Formula; Space group; System; Theory; Formation energy ΔE_f with the Fermi level at the center of the bandgap [eV]
Ga2 Ge1 O5; #63; Si_Ga center, at the defect's most favorable μ limit; r2SCAN with HSE06 band edges; -0.04